{"formula": "CsYZnTe3", "sg": "Cmcm", "xc": "r2SCAN+rVV10 and r2SCAN", "hole–LO-phonon Fröhlich coupling α_h": 1.54, "binding energy of the hole polaron [meV]": 28, "polaron mass for holes [m₀]": 0.59, "averaged LO-phonon energy E_LO [meV]": 19}
{"formula": "LaPd3P2", "sg": "C2/m", "xc": "DFT-r2SCAN", "volume per atom [Å3/atom]": 17.3}